Computed values

According to r2SCAN+rVV10, Na3YCl6 [R-3] has a density of 2.38 g/cm³, an energy above competing phases of 15 meV/atom and a cohesive energy of 3.92 eV/atom.
According to DFT (r2SCAN), tetragonal LiPd2H2 (lithium palladium hydride) [I4/mmm] has a density of 7.60 g/cm³, a cohesive energy of 3.17 eV/atom and a states at Fermi level of 0.177 per eV per atom.
At the r2SCAN+rVV10 level, orthorhombic Cs2TiO3 (cesium titanium oxide) [Cmce] shows a density of 4.55 g/cm³, an energy above competing phases of -27 meV/atom and a cohesive energy of 5.18 eV/atom.
According to r2SCAN+rVV10, BeAlAsTe [Pmn21] has a density of 4.38 g/cm³, an energy above competing phases of 23 meV/atom and a cohesive energy of 3.81 eV/atom.
According to DFT (PBEsol), Pd2AgCd [I4/mmm] has a density of 11.25 g/cm³ and a states at Fermi level of 0.25 per eV per atom.
According to DFT (PBEsol), calcite CCaO3 [R-3c] has a density of 2.725 g/cm³, a mean distance to the nearest neighbour of 1.506 Å, a lattice constant a of 5.006 Å, a lattice constant c of 16.86 Å and a mean distance from the Ca site to its 6 nearest neighbours of 2.350 Å. Experimentally, CCaO3 (R-3c) has a density of 2.7 g/cm³ (calcite) and a = 4.989, c = 17.062 Å (calcite, 299 K, X-ray powder diffraction).
According to DFT (r2SCAN), tetragonal intermetallic Mg5Pd [P4/mmm] has a density of 3.15 g/cm³, an energy above competing phases of 39 meV/atom, a cohesive energy of 2.36 eV/atom and a states at Fermi level of 0.29 per eV per atom.
At the r2SCAN+D4 level, AlOBr [Pmmn] shows a density of 4.12 g/cm³ and an energy above competing phases of 53 meV/atom.
According to r2SCAN+rVV10, orthorhombic KPSSe3Sr [Pnma] has a density of 3.53 g/cm³, an energy above competing phases of 9 meV/atom and a cohesive energy of 3.73 eV/atom.
According to DFT (r2SCAN), K4MgFeSe4 [I222] has a density of 3.04 g/cm³, an energy above competing phases of 31 meV/atom and a cohesive energy of 3.22 eV/atom.
According to r2SCAN+rVV10, orthorhombic ordered SnSe0.5S0.5 [Pmc2_1] has a density of 5.58 g/cm³, an energy above competing phases of 5 meV/atom and a cohesive energy of 3.67 eV/atom.
At the vdW-DF3-opt2 level, ScHS2 [Cmc21] shows a density of 2.37 g/cm³ and an energy above competing phases of 33 meV/atom.
According to DFT (PBEsol), hexagonal intermetallic KPd3In2 [P6/mmm] has a density of 7.83 g/cm³ and a states at Fermi level of 0.46 per eV per atom.
According to DFT (r2SCAN), Sr2CoIrO6 [C2/m] has a density of 7.20 g/cm³, an energy above competing phases of 4 meV/atom, a cohesive energy of 5.21 eV/atom and a states at Fermi level of 0.07 per eV per atom.
According to r2SCAN+rVV10, triclinic Cl5Hg4Sb [P1] has a density of 6.55 g/cm³, an energy above competing phases of 60 meV/atom and a cohesive energy of 1.91 eV/atom.
According to r2SCAN+rVV10, orthorhombic Rb2FePd2Se4 (rubidium iron palladium selenide) [Fmmm] has a density of 5.34 g/cm³, an energy above competing phases of 74 meV/atom and a cohesive energy of 3.67 eV/atom.
According to DFT (r2SCAN), Ba4Ta3O8N2 [I4/mmm] has a density of 8.11 g/cm³, a cohesive energy of 6.60 eV/atom and a states at Fermi level of 0.11 per eV per atom.
According to DFT (r2SCAN), orthorhombic intermetallic Re2NiIr [Cmcm] has a density of 19.24 g/cm³, a cohesive energy of 6.85 eV/atom and a states at Fermi level of 0.73 per eV per atom.
At the r2SCAN+rVV10 level, monoclinic ZnSeO3·H2O [P2_1/c] shows a density of 4.09 g/cm³, an energy above competing phases of 6 meV/atom and a cohesive energy of 3.73 eV/atom. When ZnSeO3·H2O (P21/c) is measured, the density is 3.83 g/cm³ (monoclinic).
According to r2SCAN+D4, orthorhombic HIO3 [P2_12_12_1] has a density of 4.63 g/cm³ and an energy above competing phases of 19 meV/atom. In the lab, HIO3 (P212121) shows a density of 4.63 g/cm³ (single crystal, 293 K, ultrasonic velocity).
At the r2SCAN+rVV10 level, tetragonal NaBiTe2 (sodium bismuth telluride) [I4_1/amd] shows a density of 6.37 g/cm³, an energy above competing phases of 49 meV/atom and a cohesive energy of 2.77 eV/atom.
At the DFT (PBE) level, CaLaTe2 [Pmmn] shows a density of 5.42 g/cm³, a cohesive energy of 4.34 eV/atom and a states at Fermi level of 0.44 per eV per atom.
According to DFT (PBEsol), cubic ordered InSb0.25P0.75 [P-43m] has a density of 5.076 g/cm³, a mean distance to the nearest neighbour of 2.597 Å, a lattice constant a of 6.041 Å, a mean distance from P to its 4 nearest neighbours of 2.577 Å and a mean distance from Sb to its 4 nearest neighbours of 2.742 Å.
According to DFT (PBEsol), CaAgAl2 [R-3m] has a density of 4.24 g/cm³ and a states at Fermi level of 0.42 per eV per atom.